Computed values

* Ca8PtIn2 [No. 12]: r2SCAN energy above the convex hull 47 meV/atom, atomization energy per atom 2.94 eV atom⁻¹, density of states at the Fermi energy 0.77 per eV per atom, bare linear specific-heat coefficient γb 20.0 mJ/(mol K²), crystallographic density Dx 3.57 g/cc, formation energy with SOC -0.466 eV atom⁻¹
* rock-salt SrO [No. 225]: r2SCAN S_vib(50 K) 3.6 J/(mol K), S_vib(100 K) 14.8 J/(mol K), S_vib(200 K) 37.6 J/(mol K), S_vib(298 K) 54.4 J/(mol K), S_vib(600 K) 87.4 J/(mol K), S_vib(1000 K) 112.4 J/(mol K) [observed: standard entropy = 54.4 J/(mol K) (298 K)]
* CaFeSn2O6 [No. 137]: r²SCAN+U CV at 50 K 27 J/(mol K), CV at 100 K 81 J/(mol K), CV at 200 K 157 J/(mol K), CV at 298 K 195 J/(mol K), CV at 600 K 233 J/(mol K), CV at 1000 K 243 J/(mol K)
* Ba4SrCa4 [No. 139]: r2SCAN energy above the convex hull 45 meV/atom, atomization energy per atom 2.00 eV atom⁻¹, density of states at the Fermi energy 1.04 per eV per atom, bare linear specific-heat coefficient γb 22.14 mJ/(mol K²), crystallographic density Dx 2.67 g/cc
* Ta4WCr3N4 [No. 38]: PBEsol+DMFT (remark: doubtful: differences from other cells or methods may come from unequal k-meshes, smearings or other settings) Sommerfeld coefficient 9.83 mJ/(mol K²)
* V4SiTe8 [No. 216]: PBEsol+DMFT Sommerfeld coefficient 108.78 mJ/(mol K²)
* NbZr2Te3SSe2 [No. 8]: PBEsol+DMFT Sommerfeld coefficient 10.053 mJ/(mol K²)
* KCr3Se3 [P63/m]: r2SCAN CV at 50 K 56.0 J/(mol K), CV at 100 K 115.5 J/(mol K), CV at 200 K 154.7 J/(mol K), CV at 298 K 165.2 J/(mol K), CV at 600 K 172.2 J/(mol K), CV at 1000 K 173.6 J/(mol K)
* HfNb2CN2 [No. 71], with the lattice vectors of HfZr2CN2: PBEsol+DMFT Sommerfeld coefficient 4.698 mJ/(mol K²)
* In2MoO5 [No. 62]: PET-OMat, harmonic, at constant volume, on a structure that the potential relaxed and DFT didn't constant-volume heat capacity CV at 298 K (MLIP, harmonic approximation) 161.6 J/(mol K)
* CsCl-type InLa [Pm-3m]: r2SCAN mean coefficient of linear thermal expansion at room temperature 10.17 10⁻⁶/K, thermodynamic Grüneisen parameter γth at room temperature 1.166, constant-pressure heat capacity (Cp) at room temperature 50.34 J/(mol K), entropy (298.15 K) 99.98 J/(mol K)
* YbGa2Se4 [No. 66]: r²SCAN+rVV10 energy above the convex hull 21 meV/atom, atomization energy per atom 3.86 eV atom⁻¹, density of states at the Fermi energy 0.20 per eV per atom, bare linear specific-heat coefficient γb 3.29 mJ/(mol K²), crystallographic density Dx 6.10 g/cc, formation energy with SOC -1.118 eV atom⁻¹
* alpha-NaFeO2-type SrHfN2 [No. 166]: PET-OMAD-S (machine-learned potential) entropy (298.15 K) 92.92 J/(mol K)
* In2W2O5 [No. 14]: PET-MAD, harmonic, at constant volume, on a structure that the potential relaxed and DFT didn't constant-volume heat capacity CV at 298 K (MLIP, harmonic approximation) 179.1 J/(mol K)
* HfMn2P2 [No. 139]: PBEsol+DMFT Sommerfeld coefficient 10.470 mJ/(mol K²)
* TaNb7 [No. 139]: r2SCAN energy above the convex hull 3 meV/atom, atomization energy per atom 6.62 eV atom⁻¹, density of states at the Fermi energy 1.40 per eV per atom, bare linear specific-heat coefficient γb 26.40 mJ/(mol K²), crystallographic density Dx 9.57 g/cc, formation energy with SOC -0.001 eV atom⁻¹
* SrRhZn, (100) slab, approximately 9 Å thick, indexed in the unit cell of the ordered structure: PBEsol+DMFT Sommerfeld coefficient 2.493 mJ/(mol K²)
* Zr3IrPt2Zn3 [P-62m]: r2SCAN energy above the convex hull 65 meV/atom, atomization energy per atom 5.26 eV atom⁻¹, density of states at the Fermi energy 0.64 per eV per atom, bare linear specific-heat coefficient γb 13.50 mJ/(mol K²), crystallographic density Dx 11.31 g/cc, formation energy with SOC -0.812 eV atom⁻¹
* La2ScIr4As3 [P-4m2]: r2SCAN energy above the convex hull 134 meV/atom, atomization energy per atom 5.86 eV atom⁻¹, density of states at the Fermi energy 0.45 per eV per atom, bare linear specific-heat coefficient γb 10.5 mJ/(mol K²), crystallographic density Dx 11.46 g/cc, formation energy with SOC -0.943 eV atom⁻¹
* YTi2Nb [No. 123]: r2SCAN energy above the convex hull 118 meV/atom, atomization energy per atom 4.86 eV atom⁻¹, density of states at the Fermi energy 1.18 per eV per atom, bare linear specific-heat coefficient γb 11.12 mJ/(mol K²), crystallographic density Dx 5.45 g/cc
* Sr3Pd2Sn3 [C2/m]: r2SCAN energy above the convex hull 65 meV/atom, atomization energy per atom 3.66 eV atom⁻¹, density of states at the Fermi energy 0.51 per eV per atom, bare linear specific-heat coefficient γb 9.60 mJ/(mol K²), crystallographic density Dx 6.11 g/cc, formation energy with SOC -0.739 eV atom⁻¹
* Ti6Pb2O (10-10) surface [No. 164], thickness t = 5.1 Å: PBEsol+DMFT Sommerfeld coefficient 33.840 mJ/(mol K²)
* Zr2Ag2GeSiAs2 [No. 115]: r2SCAN energy above the convex hull 104 meV/atom, atomization energy per atom 4.49 eV atom⁻¹, density of states at the Fermi energy 0.18 per eV per atom, bare linear specific-heat coefficient γb 3.52 mJ/(mol K²), crystallographic density Dx 7.39 g/cc
* La2AgSn [Fm-3m]: r2SCAN energy above the convex hull 56 meV/atom, atomization energy per atom 4.10 eV atom⁻¹, density of states at the Fermi energy 0.44 per eV per atom, bare linear specific-heat coefficient γb 4.12 mJ/(mol K²), crystallographic density Dx 7.07 g/cc, formation energy with SOC -0.608 eV atom⁻¹